Calculated properties

r²SCAN run on amorphous Fe69B31 (remark: a learned potential made the glass) finished: specific mass = 7.12 g/cm³